When perovskite RbVF₃ (double counting: following, kelvin: 600) is calculated with PBEsol+DMFT at 600 K, the relative DMFT spectral weight of the magnetic ions at the poorer gap edge (taken as 0 for no gap or a gap set by a wide band) is 84 %.

We ran PBEsol+DMFT at 1200 K on MnV2O4 (I41/amd) (double counting: following, kelvin: 1200) and found that its relative DMFT spectral weight of the magnetic ions at the poorer gap edge (taken as 0 for no gap or a gap set by a wide band) is 86 %.

When SrCrTeO6 (C2) (u: 7.5, double counting: following, kelvin: 600) is calculated with PBEsol+DMFT at 600 K with U = 7.5 eV, the relative DMFT spectral weight of the magnetic ions at the poorer gap edge (taken as 0 for no gap or a gap set by a wide band) is 72 %.

We ran PBEsol+DMFT at 600 K with U = 4.4 eV on Cs2CrSnCl6 (I4/mmm) (u: 4.4, double counting: following, kelvin: 600) and found that its relative DMFT spectral weight of the magnetic ions at the poorer gap edge (taken as 0 for no gap or a gap set by a wide band) is 67 %.

We ran PBEsol+DMFT at 600 K with a fixed double counting on MnFeBe4 (F-43m) (double counting: fixed, kelvin: 600) and found that its relative DMFT spectral weight of the magnetic ions at the poorer gap edge (taken as 0 for no gap or a gap set by a wide band) is 0.0 %.

When monoclinic Cs₂Ti₂Sb₂O (C2/m, no. 12) (j: 0.1, double counting: fixed, kelvin: 600) is calculated with PBEsol+DMFT at 600 K with J = 0.1 eV and a fixed double counting, the relative DMFT spectral weight of the magnetic ions at the poorer gap edge (taken as 0 for no gap or a gap set by a wide band) is 0.0 %.

We ran PBEsol+DMFT at 600 K with a fixed double counting on tetragonal Rh₂CoSn (I4/mmm, no. 139) (double counting: fixed, kelvin: 600) and found that its relative DMFT spectral weight of the magnetic ions at the poorer gap edge (taken as 0 for no gap or a gap set by a wide band) is 0.0 % and its mean long-time local moment on cobalt in dynamical mean-field theory is 1.9 Bohr magnetons.

When rhombohedral Li₂YCo₃O₈ (R3̄m, no. 166) (double counting: following, kelvin: 600) is calculated with PBEsol+DMFT at 600 K, the relative DMFT spectral weight of the magnetic ions at the poorer gap edge (taken as 0 for no gap or a gap set by a wide band) is 0.0 %.